{"formula": "Pd2InPb3", "sg": "No. 42", "xc": "PBEsol", "cell volume V [Å³]": 531.1, "number of atoms in the cell": 24}
{"formula": "BaSrZr2O6", "sg": "No. 38", "xc": "PBEsol", "volume of the unit cell [Å³]": 285.3, "number of formula units Z": 2}